Computed values

DD-RSH-CAM gives Ca3Si2P4 in P21/c a calculated DD-RSH-CAM band gap of 1.64 eV.